Crystal & Space group & Theory & Energy above hull [meV/atom] & Cohesive energy [eV/atom] & Density [g/cm³] & Formation energy with spin-orbit coupling [eV/atom] \\
\hline
Cs2ZnPb & Cmcm & DFT (r2SCAN) & 0.0 & 1.64 & 4.93 & -0.240 \\